Calculated properties

With EAM (force field), we obtain for TiCoCu2 (Fmmm) (remark: doubtful: it relaxed to a cell whose proportions differ from the given one's by over 8%) a unit-cell volume (16 atoms) of 206.9 Å³ and a volume per atom of 12.93 Å³.

Calculations on InB$_7$N$_8$ (P$\bar{6}$m2) with r²SCAN+D3(BJ) yield a unit-cell volume of 170.8 Å³ and a number of formula units Z of 1.

Calculations on Ra$_4$SnAs$_4$ (P4$_2$/nmc) with r²SCAN+rVV10 yield a unit-cell volume of 676.6 Å³ and a number of atoms in the cell of 18.

With HSE06+D3, we obtain for KB$_3$O$_5$ (P2$_1$/c) a unit-cell volume of 1275 Å³, a number of formula units Z of 12 and a volume per atom of 11.81 Å³.

With TPSS, we obtain for LaSnAlTiO$_6$ (F$\bar{4}$3m) a unit-cell volume (40 atoms) of 458.9 Å³.

With r2SCAN meta-GGA, we obtain for La3AsS (P21/m) a unit-cell volume (Z = 2) of 297.2 Å³.

Calculations on TiSnSe$_4$ (Imma) with PET-MAD-S 1.6 (machine-learned potential) yield a unit-cell volume of 597.9 Å³, a number of atoms in the cell of 24 and a volume per atom of 24.91 Å³.

Calculations on ordered Sn$_{0.125}$Si$_{0.375}$Ge$_{0.5}$ (P$\bar{4}$3m) with revTPSS yield a unit-cell volume (8 atoms) of 185.5 Å³.

Calculations on Th2Ru2Al (Immm) with r2SCAN meta-GGA yield a unit-cell volume (Z = 2) of 213.4 Å³ and a volume per atom of 21.34 Å³.

Calculations on Ir2Pt2B (P63/mmc) with r2SCAN meta-GGA yield a unit-cell volume of 132.3 Å³ and a number of formula units Z of 2.

Calculations on Mg2RuGa3 (Cmcm) with r2SCAN meta-GGA yield a unit-cell volume (24 atoms) of 391.9 Å³ and a volume per atom of 16.33 Å³.

Calculations on CaGe$_2$ (P$\bar{3}$m1) with MACE-MPA-0 (machine-learned potential) yield a unit-cell volume (3 atoms) of 69.93 Å³ and a volume per atom of 23.31 Å³.

Calculations on BeZnGe$_2$As$_4$ (I$\bar{4}$) with GGA-PBEsol yield a unit-cell volume (Z = 2) of 334.9 Å³ and a volume per atom of 20.93 Å³.

With r2SCAN meta-GGA, we obtain for B8P6SbAs (Amm2) a unit-cell volume of 402.4 Å³, a number of atoms in the cell of 32 and a volume per atom of 12.58 Å³.

Calculations on TiTa2N (P4/nmm) with PET-OMAD-S (machine-learned potential) yield a unit-cell volume (Z = 2) of 110.3 Å³.

Calculations on Sr$_2$Ga$_2$Bi (Cmmm) with GGA-PBEsol yield a unit-cell volume of 284.3 Å³ and a number of atoms in the cell of 10.

With rVV10, we obtain for orthorhombic GeS (Pnma) a unit-cell volume of 177.5 Å³, a number of atoms in the cell of 8 and a volume per atom of 22.19 Å³.

With MACE-MPA-0 (machine-learned potential), we obtain for VO$_2$ (Pa$\bar{3}$) a unit-cell volume of 115.2 Å³ and a number of atoms in the cell of 12.

Calculations on SrFe$_2$O$_4$ (P2$_1$/m) with r²SCAN+U yield a unit-cell volume (14 atoms) of 175.4 Å³ and a volume per atom of 12.53 Å³.

Calculations on SiH$_2$Se (Cm) with r²SCAN+D4 yield a unit-cell volume of 456.5 Å³, a number of atoms in the cell of 24 and a volume per atom of 19.02 Å³.

Calculations on Sn2S3Se (P2/m) with PET-OMAD-S+D3(BJ) (machine-learned potential) yield a unit-cell volume of 260.7 Å³ and a number of atoms in the cell of 12.

With r2SCAN meta-GGA, we obtain for Ba$_8$Sr$_7$Eu(O$_2$)$_{16}$ (P1) a unit-cell volume of 753.6 Å³ and a number of formula units Z of 1.

With GGA-PBEsol, we obtain for cubic perovskite PbZrO$_3$ a unit-cell volume of 71.01 Å³ and a number of atoms in the cell of 5.

Calculations on Sr2Ca(BO3)2 (C2/m) with r2SCAN meta-GGA yield a unit-cell volume of 276.1 Å³, a number of formula units Z of 2 and a volume per atom of 12.55 Å³.

Calculations on In$_4$BiAs$_2$Sb (P$\bar{4}$m2) with r2SCAN meta-GGA yield a unit-cell volume (Z = 1) of 260.6 Å³ and a volume per atom of 32.57 Å³.

With SevenNet-0 (machine-learned potential), we obtain for Sc4HfNbCo6 (I4/mmm) a unit-cell volume of 364.6 Å³, a number of atoms in the cell of 24 and a volume per atom of 15.19 Å³.

Calculations on Li2PtIn2 (Pn-3m) with GGA-PBE yield a unit-cell volume of 228.2 Å³ and a number of atoms in the cell of 10.

With PET-OMat-S (machine-learned potential), we obtain for Ta$_2$MnRu$_3$ (P4/mmm) a unit-cell volume of 92.42 Å³, a number of atoms in the cell of 6 and a volume per atom of 15.40 Å³.

With r²SCAN+rVV10, we obtain for PtSc6Cl10 (P-1) a unit-cell volume of 396.8 Å³ and a number of atoms in the cell of 17.

Calculations on LiMnPO$_4$ (Pnma) with r²SCAN+U yield a unit-cell volume of 301.3 Å³ and a number of formula units Z of 4.

Calculations on Ba$_3$Hf$_3$GeS$_{10}$ (P$\bar{1}$) with r²SCAN+rVV10 yield a unit-cell volume of 850.3 Å³, a number of atoms in the cell of 34 and a volume per atom of 25.01 Å³.

Calculations on La$_3$Sb$_5$O$_{12}$ (I$\bar{4}$3m) with r2SCAN meta-GGA yield a unit-cell volume (Z = 4) of 1402 Å³.